First-principles data

Crystal & Space group & Functional & Result \\
\hline
AuGe$_4$ & Ccce & MS-PBEl & cell volume V (Z = 4) 374.0 Å³ \\
matlockite-type SrFBr & - & PET-OMAD-S (machine-learned potential) & cell volume V (Z = 2) 127.4 Å³ \\
ScZr4Ti3Fe16 & R3m & r²SCAN & cell volume V (hexagonal axes) 1028 Å³; number of formula units Z 3 \\
Y$_4$ZnSn$_3$ & Pmm2 & r²SCAN & cell volume V (Z = 1) 214.3 Å³ \\
LaScSi & I4/mmm & BEEF-vdW & cell volume V (12 atoms) 302.7 Å³; volume per atom 25.23 Å³ \\
Ca$_2$Ir$_2$AlSi & P4mm & r²SCAN & cell volume V 124.5 Å³; number of formula units Z 1 \\
Hf$_2$ZrNi$_2$Pd$_2$As$_4$ & Fmm2 & HSE06 & cell volume V (Z = 4) 816.7 Å³; volume per atom 18.56 Å³ \\
RbSrAsO$_3$ & P2$_1$3 & PBEsol & cell volume V 494.6 Å³; number of atoms in the cell 24; volume per atom 20.61 Å³ \\
Ba$_3$Pd$_6$In$_5$ & Pmmn & r²SCAN & cell volume V (Z = 2) 728.0 Å³ \\
Zr$_3$BeB$_5$ & P$\bar{6}$2m & r²SCAN & cell volume V (9 atoms) 96.48 Å³; volume per atom 10.72 Å³ \\
CaVO$_3$ & Pnma & r2SCAN+U & cell volume V 276.4 Å³; number of formula units Z 4; volume per atom 13.82 Å³ \\
GaScO$_3$ & R$\bar{3}$c & WC & cell volume V (hexagonal axes) 345.2 Å³; number of atoms in the cell 30 \\